[r²SCAN] KMo₂As₂ (I4/mmm): net magnetic moment = 0.00 μB/formula unit
[r2SCAN+rVV10] BaYTl₂ (P4/mmm): magnetic moment = 0.00 μB per formula unit
[r²SCAN] Li₃Zn₂PtO₆ (C2/m): magnetic moment = 0.98 μB per formula unit
[r²SCAN] V₃GeCN (P3̄m1): total magnetic moment = 0.00 μB/formula unit
[r²SCAN] Mn₂FePd₅ (I4/mmm): net magnetic moment = 4.92 μB/formula unit
[r²SCAN] inverse trirutile Cr2WO6 (P42/mnm) (remark: not the ground state): total magnetic moment per formula unit = 6.00 μB
[r²SCAN] MnCoO₄ (Imma) (remark: another spin order may be lower): magnetic moment = 4.00 μB/formula unit
[GGA-PBE] NaMgAs (P4/nmm): total spin moment = 0.00 μB/formula unit
[PBE+U] Li3Co2Fe2O8 (C2/m): net magnetic moment = 0.00 μB/formula unit
[r²SCAN] Cu₂MgO₄ (Fd3̄m): total spin moment = 4.00 μB per formula unit
[HSE06] Ru₃Co₂Ni (P3m1) (remark: another spin order may be lower): total magnetic moment per formula unit = 5.12 μB
[r2SCAN+rVV10] antifluorite K2O (Fm-3m): net magnetic moment = 0.00 μB per formula unit
[r²SCAN] GaAl₃Te₆ (P1): total spin moment = 0.00 μB per formula unit
[GGA-PBEsol] RuBi₆O₁₂ (R3̄): magnetic moment = 1.70 μB/formula unit
[r²SCAN] NbFe₄Ni₁₅ (P4/mmm): magnetic moment per formula unit = 0.00 μB
[r2SCAN+rVV10] MgCoO₂ (Cm): net magnetic moment = 0.00 μB per formula unit
[LDA] FeNiSSe (Pmm2): total magnetic moment = 0.00 μB/formula unit
[GGA-PBEsol] KTi3N4 (R-3m): net magnetic moment = 0.00 μB/formula unit
[r²SCAN] CdBe₂O₃ (C2/c): magnetic moment = 0.00 μB/formula unit
[r2SCAN+rVV10] VPt4S6Se4 (P3m1) (remark: another spin order may be lower): magnetic moment per formula unit = 1.17 μB
[r²SCAN] ZrNb₂O₆ (P4₂/mnm): total spin moment per formula unit = 2.00 μB
[r2SCANh] MgZn2BeS4 (I-42m): magnetic moment per formula unit = 0.00 μB
[r²SCAN] Pd₅In₃ (Pbam): net magnetic moment = 0.00 μB per formula unit
[r²SCAN] Zr₂MnAl₃ (R3̄m) (remark: the magnetic order is undecided): total magnetic moment = 0.00 μB/formula unit
[r2SCAN+U] CaNiCoO(PO₄)₂ (Pm): net moment = 0.50 μB/formula unit
[r²SCAN] Ba₃In₃Ge₂₀ (Pm3̄n): total spin moment = 0.00 μB/formula unit
[r²SCAN] SrCaPb (Pnma): magnetic moment = 0.00 μB per formula unit
[r²SCAN] Ti₂TaCN₂ (Pmmn): magnetic moment per formula unit = 0.00 μB
[r²SCAN] BeMn₂O₃ (Imm2) (remark: not the ground state): net magnetic moment = 10.00 μB/formula unit
[r²SCAN] Sr₂Ga₂SiO₇ (P2₁): net moment m per formula unit = 0.00 μB
[PBE+U] Ni₂NbAsO₇ (Cm): net magnetisation = 0.00 μB per formula unit
[r2SCAN+rVV10] ThGa2 (P6/mmm): magnetic moment per formula unit = 0.00 μB